First-principles data

| Formula | Space group | Functional | Atomisation energy per atom including spin-orbit effects [eV per atom] |
|---|---|---|---|
| H6 Ir1 Na3 | Pnma, orthorhombic | r²SCAN | 2.83 |
| Rb3TaCl2F6 | C2/m | r²SCAN | 4.50 |
| Al1 Ir1 Zn1 Zr1 | F4̄3m, cubic | r²SCAN | 4.98 |
| ordered Hf₀.₅Ti₀.₅FeCoAl | P4̄m2, tetragonal | r²SCAN | 4.95 |
| YIrZn4 | F-43m | r²SCAN | 3.21 |
| Li1 O4 Os1 Rb1 | I4̄, tetragonal | r²SCAN | 4.57 |
| Mg2NbIr | F-43m | r²SCAN | 4.37 |